With HSEsol, we obtain for dizirconium carbide (P-3m1, no. 164) a unit cell volume (3 atoms) of 50.90 Å³. Calculations on MgLa3O (Pmmm) with r²SCAN yield a unit cell volume (5 atoms) of 137.6 Å³. With MACE-MPA-0 (machine-learned potential), we obtain for the calcium indium oxide Ca3InO (P63/mmc, no. 194) a unit-cell volume of 245.9 Å³ and a number of atoms in the cell of 10. Calculations on the tantalum vanadium oxide TaVO5 (P4/n, no. 85) with r2SCAN+U+rVV10 yield a unit cell volume of 176.8 Å³, a number of atoms in the cell of 14 and a volume per atom of 12.63 Å³. Calculations on the lanthanum silver mercury silicide LaAg2HgSi (I4mm, no. 107) with PET-OMat-S (machine-learned potential) yield a volume of the unit cell of 223.6 Å³, a number of atoms in the cell of 10 and a volume per atom of 22.36 Å³. With PBEsol, we obtain for Ti5Mo6Cu (Immm) a cell volume (24 atoms) of 358.9 Å³. Calculations on the yttrium scandium nitride Y5ScN6 (C2/m, no. 12) with PET-OMat-S+D3(BJ) (machine-learned potential) yield a unit cell volume (Z = 2) of 333.0 Å³. With r²SCAN, we obtain for CuTe2 (Pa-3) a unit cell volume of 292.4 Å³, a number of atoms in the cell of 12 and a volume per atom of 24.37 Å³. Calculations on the lanthanum hafnium nitride LaHfN2 (R-3m, no. 166) with PET-OMAD-S (machine-learned potential) yield a volume of the unit cell (hexagonal axes, 12 atoms) of 169.2 Å³. Calculations on H2AlCl5 (P1, no. 1) with PET-OMAD-S+D3(BJ) (machine-learned potential) yield a cell volume of 172.8 Å³, a number of atoms in the cell of 8 and a volume per atom of 21.59 Å³. Calculations on Mn2NiZn intermetallic (P4/mmm, no. 123) with PET-OMat-S (machine-learned potential) yield a unit cell volume (4 atoms) of 52.22 Å³ and a volume per atom of 13.05 Å³. With N12, we obtain for niobium monoarsenide (I41md, no. 109) a conventional cell volume of 133.6 Å³ and a number of atoms in the cell of 8.